First-principles data

At the MACE-MPA-0 (machine-learned potential) level, Bi₂Ca₅O₂ in P4/mmm, #123 shows a G_Hill of 28.65 GPa, a Hill Young's modulus EH of 70.76 GPa, an elastic constant C11 of 68.06 GPa, an elastic constant C12 of 44.22 GPa, an elastic constant C13 of 22.45 GPa and an elastic constant C33 of 85.74 GPa.
At the r2SCAN+rVV10 level, C₁₀H₂₀CdN₁₀O₁₀ in P1̄, #2 shows a N 2p electron count per atom (filled states) of 3.3, a centroid of the occupied N 2p PDOS (E_VBM = 0) of -4.44 eV, a H 1s electron count per atom (filled states) of 0.5 and a centroid of the occupied H 1s PDOS (E_VBM = 0) of -6.37 eV.
At the DFT-HSE06 level, HgCu₂GeS₃Se in Cm, #8 shows a computed band-gap energy of 1.1 eV.
At the DFT-r2SCAN level, In₇Pt₂Sc in I4/mmm, #139 shows an ε2^inter(0.5 eV) of 112, an ε2^inter(0.75 eV) of 83, an ε2^inter(1 eV) of 40, an ε2^inter(1.25 eV) of 22, an ε2^inter(1.5 eV) of 18 and an ε2^inter(2 eV) of 21.